Calculated properties

[HSEsol] Nb3Rh (Fm-3m): unit cell volume = 258.3 Å³, number of atoms in the cell = 16
[PBEsol] triclinic Fe₉O₁₀ (P-1, No. 2) (remark: not the ground state): volume of the unit cell (Z = 1) = 186.6 Å³, volume per atom = 9.823 Å³
[r2SCAN] Ba3InNb2O9 (P-3m1): conventional cell volume = 212.7 Å³, number of formula units Z = 1
[HSEsol] tetragonal Mg₂SnGeP₄ (I-4, No. 82): unit-cell volume (16 atoms) = 368.5 Å³, volume per atom = 23.03 Å³
[PET-MAD-S 1.6+D3(BJ) (machine-learned potential)] In5AsSb4 (Cm): unit cell volume (20 atoms) = 659.9 Å³, volume per atom = 33.00 Å³
[PBEsol] SrCaIrGaO6 (Cm): cell volume V = 231.8 Å³, number of atoms in the cell = 20
[r2SCAN] monoclinic Hf₃Ti₂N₆ (C2/m, No. 12): cell volume V (22 atoms) = 252.8 Å³
[r²SCAN+rVV10] Sc2RhIn (Fm-3m): conventional cell volume (Z = 4) = 306.2 Å³